NpBrClF [R3m] was studied in r2SCAN+rVV10, where its sizes of spin moments (with spin-orbit coupling, Np) equals 3.36 μB and its net spin moment (with spin-orbit coupling) equals 3.88 μB per formula unit.
Within r2SCAN+U, Sr2UNpO6 [No. 14] is found to have a sizes of spin moments (with spin-orbit coupling, U) of 1.57 μB, a sizes of spin moments (with spin-orbit coupling, Np) of 2.49 μB and a net spin moment (with spin-orbit coupling) of 4.78 μB per formula unit.
Within r2SCAN+U, K2NaNpF6 [No. 14] is found to have a sizes of spin moments (with spin-orbit coupling, Np) of 3.31 μB and a net spin moment (with spin-orbit coupling) of 3.89 μB per formula unit.
TlGe2VBr8 [No. 147] was studied in r2SCAN+U+rVV10, where its sizes of spin moments (with spin-orbit coupling, V) equals 1.84 μB.
PuIBr [C2/m] was studied in r2SCAN+rVV10, where its sizes of spin moments (with spin-orbit coupling, Pu) equals 5.10 μB and its net spin moment (with spin-orbit coupling) equals 5.87 μB per formula unit.
Within r2SCAN+U, CsRbNpF6 [No. 163] is found to have a sizes of spin moments (with spin-orbit coupling, Np) of 2.45 μB and a net spin moment (with spin-orbit coupling) of 2.87 μB per formula unit.
Within r2SCAN, MnNi4Au [No. 216] is found to have a sizes of spin moments (with spin-orbit coupling, Mn) of 4.00 μB, a sizes of spin moments (with spin-orbit coupling, Ni) of 0.58 μB and a net spin moment (with spin-orbit coupling) of 6.09 μB per formula unit.
BiCu3O6 [Cmmm] was studied in r2SCAN, where its sizes of spin moments (with spin-orbit coupling, O) equals 0.33 μB and its net spin moment (with spin-orbit coupling) equals 4.00 μB per formula unit.
Cs2ReClF6 [No. 12] was studied in r2SCAN, where its sizes of spin moments (with spin-orbit coupling, Re) equals 0.86 μB and its net spin moment (with spin-orbit coupling) equals 1.92 μB per formula unit.
BaPuCl4 [C2/c] was studied in r2SCAN+rVV10, where its sizes of spin moments (with spin-orbit coupling, Pu) equals 5.19 μB and its net spin moment (with spin-orbit coupling) equals 5.85 μB per formula unit.
Within r2SCAN, RaPuF6 [R-3m] is found to have a sizes of spin moments (with spin-orbit coupling, Pu) of 3.35 μB and a net spin moment (with spin-orbit coupling) of 3.84 μB per formula unit.
Within r2SCAN+rVV10, La2Fe2I [No. 194] is found to have a sizes of spin moments (with spin-orbit coupling, Fe) of 2.33 μB.
NiInPuO6 [P-31c] was studied in r2SCAN+U, where its sizes of spin moments (with spin-orbit coupling, Ni) equals 1.67 μB and its sizes of spin moments (with spin-orbit coupling, Pu) equals 1.15 μB.
Fe2Pd3Au [No. 123] was studied in r2SCAN, where its sizes of spin moments (with spin-orbit coupling, Fe) equals 3.33 μB and its net spin moment (with spin-orbit coupling) equals 7.31 μB per formula unit.
Within r2SCAN, LiBa3PtO6 [R-3c] is found to have a sizes of spin moments (with spin-orbit coupling, Pt) of 0.18 μB and a net spin moment (with spin-orbit coupling) of 0.55 μB per formula unit.
Within r2SCAN, Pa2U2Se7 [No. 44] is found to have a sizes of spin moments (with spin-orbit coupling, U) of 2.36 μB and a net spin moment (with spin-orbit coupling) of 1.83 μB per formula unit.
Fe2IrSi [No. 71] was studied in r2SCAN, where its sizes of spin moments (with spin-orbit coupling, Fe) equals 2.79 μB, its sizes of spin moments (with spin-orbit coupling, Ir) equals 0.24 μB and its net spin moment (with spin-orbit coupling) equals 5.52 μB per formula unit.
Within r2SCAN, MnPdAu4 [No. 12] is found to have a sizes of spin moments (with spin-orbit coupling, Mn) of 4.30 μB.
IrSi64 [No. 215] was studied in r2SCAN, where its sizes of spin moments (with spin-orbit coupling, Ir) equals 0.27 μB and its net spin moment (with spin-orbit coupling) equals 0.85 μB per formula unit.
Within r2SCAN+rVV10, LiSrGdTe3 [Cmcm] is found to have a sizes of spin moments (with spin-orbit coupling, Gd) of 7.00 μB.
Mn3Ir [No. 63] was studied in r2SCAN, where its sizes of spin moments (with spin-orbit coupling, Mn) equals 3.70 μB, its sizes of spin moments (with spin-orbit coupling, Ir) equals 0.15 μB and its net spin moment (with spin-orbit coupling) equals 3.86 μB per formula unit.
EuSbF8 [No. 11] was studied in r2SCAN, where its sizes of spin moments (with spin-orbit coupling, Eu) equals 5.86 μB and its net spin moment (with spin-orbit coupling) equals 5.98 μB per formula unit.
Rb2NaPuOF5 [No. 107] was studied in r2SCAN+U, where its sizes of spin moments (with spin-orbit coupling, Pu) equals 3.14 μB and its net spin moment (with spin-orbit coupling) equals 3.87 μB per formula unit.
Mg2MnSbO6 [P21/m] was studied in r2SCAN+U, where its sizes of spin moments (with spin-orbit coupling, Mn) equals 3.36 μB.
Rb2PaI5Cl [No. 107] was studied in r2SCAN+rVV10, where its sizes of spin moments (with spin-orbit coupling, Pa) equals 0.87 μB.
Within r2SCAN, MnPaPu2O8 [No. 2] is found to have a sizes of spin moments (with spin-orbit coupling, Mn) of 3.30 μB, a sizes of spin moments (with spin-orbit coupling, Pu) of 3.41 μB and a net spin moment (with spin-orbit coupling) of 11.70 μB per formula unit.
BaCuPo2O7 [No. 40] was studied in r2SCAN, where its sizes of spin moments (with spin-orbit coupling, Cu) equals 0.62 μB.
Rb3Ca2UTe6 [No. 12] was studied in r2SCAN+rVV10, where its sizes of spin moments (with spin-orbit coupling, U) equals 1.52 μB.
Within r2SCAN+rVV10, RaMnSbF [P4/nmm] is found to have a sizes of spin moments (with spin-orbit coupling, Mn) of 4.20 μB.
Cr5FeIr6 [No. 71] was studied in r2SCAN, where its sizes of spin moments (with spin-orbit coupling, Cr) equals 2.58 μB and its sizes of spin moments (with spin-orbit coupling, Fe) equals 3.03 μB.
Within r2SCAN+U+rVV10, Mn2AtCl3 [No. 164] is found to have a sizes of spin moments (with spin-orbit coupling, Mn) of 4.50 μB.
Hf3Fe8Ir [No. 160] was studied in r2SCAN, where its sizes of spin moments (with spin-orbit coupling, Ir) equals 0.79 μB and its net spin moment (with spin-orbit coupling) equals 18.07 μB per formula unit.